r²SCAN+U gives BaCr2(P2O7)2 (P-1) a stiffness matrix element C45 of 1.2 GPa, a stiffness matrix element C46 of -0.7 GPa and a stiffness matrix element C56 of -2.9 GPa.

DFT-r2SCAN predicts that Cu2Rh3Sb (#164) has a stiffness matrix element C11 of 326 GPa, a stiffness matrix element C12 of 154 GPa, a stiffness matrix element C13 of 126 GPa, a stiffness matrix element C33 of 341 GPa, a stiffness matrix element C44 of 49.0 GPa and a stiffness matrix element C14 of 38.7 GPa.

DFT-r2SCAN predicts that In2Ti3V (#164) has a stiffness matrix element C11 of 157 GPa, a stiffness matrix element C12 of 55.1 GPa, a stiffness matrix element C13 of 63.1 GPa, a stiffness matrix element C33 of 214 GPa, a stiffness matrix element C44 of 42.3 GPa and a stiffness matrix element C14 of 21.7 GPa.

DFT-r2SCAN predicts that PtSeSn (#29) has a stiffness matrix element C11 of 219 GPa, a stiffness matrix element C12 of 66.8 GPa, a stiffness matrix element C13 of 64.4 GPa, a stiffness matrix element C22 of 222 GPa, a stiffness matrix element C23 of 61.9 GPa and a stiffness matrix element C33 of 222 GPa.

DFT-r2SCAN predicts that Ag2NbZn3 (#123) has a stiffness matrix element C11 of 206 GPa, a stiffness matrix element C12 of 66.0 GPa, a stiffness matrix element C13 of 102 GPa, a stiffness matrix element C33 of 138 GPa, a stiffness matrix element C44 of 69.0 GPa and a stiffness matrix element C66 of 18.0 GPa.

r²SCAN+rVV10 predicts that As2C4F18N2Zn (#14) has a stiffness matrix element C11 of 37.3 GPa, a stiffness matrix element C12 of 11.2 GPa, a stiffness matrix element C13 of 12.7 GPa, a stiffness matrix element C22 of 16.7 GPa, a stiffness matrix element C23 of 16.6 GPa and a stiffness matrix element C33 of 26.9 GPa.

DFT-r2SCAN predicts that TiZnInGa (Pmmm) has a stiffness matrix element C44 of 65.3 GPa, a stiffness matrix element C55 of 63.0 GPa and a stiffness matrix element C66 of 55.3 GPa.

DFT-r2SCAN gives Y4SiAsSe2 (P2/m) a stiffness matrix element C46 of 17.2 GPa.

r²SCAN+U gives CoRuF6 (P1) a stiffness matrix element C24 of 0.0 GPa, a stiffness matrix element C25 of 1.1 GPa, a stiffness matrix element C26 of -9.1 GPa, a stiffness matrix element C34 of -2.9 GPa, a stiffness matrix element C35 of 1.1 GPa and a stiffness matrix element C36 of 0.2 GPa.

DFT-r2SCAN predicts that Sc5ZrAs6 (C2/m) has a stiffness matrix element C11 of 181 GPa, a stiffness matrix element C12 of 49.4 GPa, a stiffness matrix element C13 of 62.6 GPa, a stiffness matrix element C22 of 181 GPa, a stiffness matrix element C23 of 62.9 GPa and a stiffness matrix element C33 of 167 GPa.

DFT-r2SCAN predicts that Cu2S3Sr2 (#12) has a stiffness matrix element C44 of 48.1 GPa, a stiffness matrix element C55 of 30.5 GPa, a stiffness matrix element C66 of 0.8 GPa, a stiffness matrix element C15 of -0.6 GPa, a stiffness matrix element C25 of -2.5 GPa and a stiffness matrix element C35 of -5.9 GPa.

DFT-r2SCAN predicts that C15 CaNi2 has a stiffness matrix element C11 of 148 GPa, a stiffness matrix element C12 of 76.5 GPa and a stiffness matrix element C44 of 51.1 GPa.

r²SCAN+U gives CoBO3 (P-1) a stiffness matrix element C11 of 132 GPa, a stiffness matrix element C12 of 68.6 GPa, a stiffness matrix element C13 of 63.7 GPa, a stiffness matrix element C22 of 152 GPa, a stiffness matrix element C23 of 44.1 GPa and a stiffness matrix element C33 of 156 GPa.

r²SCAN+rVV10 and r²SCAN predicts that Ag2Al2Te3Se (C2) has a stiffness matrix element C44 of 22.2 GPa, a stiffness matrix element C55 of 14.5 GPa, a stiffness matrix element C66 of 23.9 GPa, a stiffness matrix element C15 of -7.6 GPa, a stiffness matrix element C25 of 1.4 GPa and a stiffness matrix element C35 of 4.6 GPa.

DFT-r2SCAN gives LuO24Y15 (#5) a stiffness matrix element C44 of 76.1 GPa, a stiffness matrix element C55 of 55.7 GPa, a stiffness matrix element C66 of 74.2 GPa, a stiffness matrix element C15 of 0.1 GPa, a stiffness matrix element C25 of 0.0 GPa and a stiffness matrix element C35 of -0.1 GPa.

r²SCAN+rVV10 gives C10H13NO2S (#2) a stiffness matrix element C44 of 9.2 GPa, a stiffness matrix element C55 of 6.6 GPa, a stiffness matrix element C66 of 6.4 GPa, a stiffness matrix element C14 of 0.3 GPa, a stiffness matrix element C15 of -1.5 GPa and a stiffness matrix element C16 of 0.5 GPa.

DFT-r2SCAN predicts that C3Mo2Ti2 (#12) has a stiffness matrix element C46 of -20.8 GPa.

r²SCAN+rVV10 gives AlGaMgSe3Te (#1) a stiffness matrix element C44 of 31.3 GPa, a stiffness matrix element C55 of 31.6 GPa, a stiffness matrix element C66 of 25.6 GPa, a stiffness matrix element C14 of 1.2 GPa, a stiffness matrix element C15 of -3.4 GPa and a stiffness matrix element C16 of 3.2 GPa.

DFT-r2SCAN gives La2PdGa7 (P4mm) a stiffness matrix element C11 of 115 GPa, a stiffness matrix element C12 of 63.2 GPa, a stiffness matrix element C13 of 62.8 GPa, a stiffness matrix element C33 of 132 GPa, a stiffness matrix element C44 of 44.4 GPa and a stiffness matrix element C66 of 41.3 GPa.

r²SCAN+U predicts that Mg2NiO3 (#164) has a stiffness matrix element C11 of 354 GPa, a stiffness matrix element C12 of 98.6 GPa, a stiffness matrix element C13 of 93.6 GPa, a stiffness matrix element C33 of 352 GPa, a stiffness matrix element C44 of 122 GPa and a stiffness matrix element C14 of -8.4 GPa.

r²SCAN+rVV10 predicts that CuK2P3S9 (#14) has a stiffness matrix element C44 of 8.5 GPa, a stiffness matrix element C55 of 6.1 GPa, a stiffness matrix element C66 of 6.1 GPa, a stiffness matrix element C15 of 2.4 GPa, a stiffness matrix element C25 of -0.8 GPa and a stiffness matrix element C35 of 0.6 GPa.

DFT-r2SCAN predicts that Bi3Mg2Nb3O14 (#166) has a stiffness matrix element C11 of 275 GPa, a stiffness matrix element C12 of 103 GPa, a stiffness matrix element C13 of 110 GPa, a stiffness matrix element C33 of 240 GPa, a stiffness matrix element C44 of 86.0 GPa and a stiffness matrix element C14 of -1.9 GPa.

r²SCAN+rVV10 and r²SCAN predicts that Ba2MgP2 (#36) has a stiffness matrix element C44 of 23.3 GPa, a stiffness matrix element C55 of 33.0 GPa and a stiffness matrix element C66 of 30.1 GPa.

DFT-r2SCAN predicts that Mn2TiGa (P4/mmm) has a stiffness matrix element C11 of 194 GPa, a stiffness matrix element C12 of 82.2 GPa, a stiffness matrix element C13 of 76.9 GPa, a stiffness matrix element C33 of 133 GPa, a stiffness matrix element C44 of 101 GPa and a stiffness matrix element C66 of 102 GPa.